Computed values

Crystal, Space group, Method, Dense-line contrast of the mask [%], Reticle-induced offset in best focus between two pitches [nm]
Zr3Re3O, Fd-3m, "Meep, on r²SCAN", 91.3, 10.1
PrPd2Ga, Pnma, "Meep, on r²SCAN", 94.5, 9.9